Computed values

CaY2S4 (Pnma), Y vacancy, site 4c at 0.39 0.25 0.92, in the growth that favours it most
functional: r²SCAN with HSE06 band edges
remark: further charges may be stable
defect formation energy at the valence band maximum (q = +3): 1.68 eV
defect formation energy at the valence band maximum (q = +2): 1.84 eV
defect formation energy at the valence band maximum (q = +1): 2.17 eV
defect formation energy at the valence band maximum (q = -1): 4.09 eV
defect formation energy at the valence band maximum (q = -2): 5.07 eV
defect formation energy at the valence band maximum (q = -3): 6.28 eV

orthorhombic SiSe (Cmc21)
functional: r²SCAN with spin–orbit coupling
remark: The undoped crystal's own electrons and holes change the coefficient by 10 μV/K or more up to 10¹⁸ per cm³ at 600 K and up to 10¹⁹ at 900 K, and the second set's often at heavier doping and lower temperature too. Those values, of which some even have their sign reversed, hang on the gap, and on giving electrons and holes the same relaxation time. r2SCAN usually makes a gap too narrow. HSE06 gives these bands a gap of 1.01 eV
300 K intrinsic carrier concentration: 1.5e+14 cm^-3
600 K intrinsic carrier concentration: 1.8e+17 cm^-3
900 K intrinsic carrier concentration: 2.4e+18 cm^-3

tetragonal Ga4SnSb2Se (I-42m), Mössbauer hyperfine parameters of 121Sb
functional: r²SCAN+rVV10
Sb Mössbauer shift δ (w.r.t. InSb): 0.69 mm/s
signed quadrupole coupling constant (QCC) of Sb: -0.99 mm/s
EFG Vzz (Sb): 2.27 ×10²¹ V/m²
Sb quadrupolar asymmetry parameter ηQ: 0.00

trigonal Sr3P6O6N8 (P-3), S dopant on a N site (SN), 6g site at (0.03, 0.33, 0.39)
functional: hybrid DFT (HSE06)
(+1/-1) thermodynamic transition level above the valence band edge: 3.67 eV
(+1/-1) thermodynamic transition level below the conduction band edge: 2.34 eV
(-1/-2) thermodynamic transition level above the valence band edge: 4.18 eV
(-1/-2) thermodynamic transition level below the conduction band edge: 1.83 eV
(-2/-3) thermodynamic transition level above the valence band edge: 4.88 eV
(-2/-3) thermodynamic transition level below the conduction band edge: 1.13 eV

tetragonal La2GeWO8 (I-4)
functional: DFT (r2SCAN)
effective mass of electrons in the (001) plane: 2.0 m_e

orthorhombic inverse perovskite Sr3SiO, B dopant on a Si site (BSi)
functional: r²SCAN+rVV10 with HSE06 band edges
zero-phonon line energy E_ZPL for capture of a hole by the defect with charge -1: 0.37 eV
Franck-Condon shift dFC for capture of a hole by a center of charge -1: 0.21 eV
mean phonon energy Eph for capture of a hole by the -1 charge state: 25 meV
lower-bound estimate of the Huang–Rhys parameter S for hole trapping in charge state -1: 8.4
classical hole capture barrier (q = -1): 0.03 eV

2H-WTe2 (P63/mmc), at 4 GPa
functional: r²SCAN+rVV10
lattice parameter a: 3.486 Å
c-axis length: 13.59 Å
ρ: 10.19 g cm⁻³
mean nearest-neighbour (NN) spacing: 2.707 Å
distance from tungsten to the closest atom in its first coordination shell: 2.707 Å
longest W bond length in the first coordination shell: 2.707 Å
experimental value: WTe2 (orthorhombic, Pmn21) at ambient pressure: density 9.51 g/cm³

trigonal Ba3Al2ZrO8 (P-3m1)
functional: r²SCAN shifted to the HSE06 gap
ordinary refractive index at 589 nm: 1.89
refractive index nc at 589 nm: 1.93

hexagonal MgMoN2 (P63/mmc), (10-10) in-plane biaxial strain of +4.5%
functional: PET-OMAD-S (machine-learned potential)
lowest zone-centre optic mode frequency (negative when imaginary): 97.44 1/cm

Pmmn Cu3Al(021)/P4/nmm BaHfN2(001) interface
functional: r²SCAN+rVV10
remark: this method failed a lab check: work of separation
ideal work of separation: 1.55 J/m²

trigonal Hf2ZrTi3N6 (P3m1), vanadium dopant on a Hf site (site 2 of 2), 1 in every 8 substituted
functional: DFT (r2SCAN)
remark: doubtful: the average over energy may be far from the value at the Fermi level itself, and can even change the other way
D(E) averaged from about 0.4 eV below to about 0.4 eV above EF: 0.334 states/eV per atom

C12H19Cl3O3Si2 (P-1)
functional: hybrid DFT (HSE06)
calculated lowest direct bandgap: 4.96 eV
calculated Eg (with SOC): 4.93 eV

tetragonal CsLiHgSe2 (I-4m2)
functional: r²SCAN+rVV10 shifted to the HSE06 gap
long-wavelength refractive index: 2.42
optical permittivity ε_opt: 5.85
n at 589 nm: 2.74
Δn(λ → ∞): 0.047
birefringence (λ = 589 nm): 0.106
absorption threshold for vertical transitions at α = 1 μm⁻¹: 1.84 eV

trigonal Sr2CaO3 (P-3m1), vacant Sr site (VSr), at the allowed chemical potentials that minimize its formation energy
functional: r²SCAN with HSE06 band edges
defect formation enthalpy with the Fermi energy at midgap: 0.40 eV

orthorhombic MoAu3 (Pmmn)
functional: DFT (PBEsol)
lowest zone-centre optic mode frequency (negative when imaginary): 56.78 1/cm

monoclinic Ag2CdSnSe2S2 (C2), (100) surface
functional: r²SCAN+rVV10
remark: may be polar
specific surface energy: 0.93 J/m²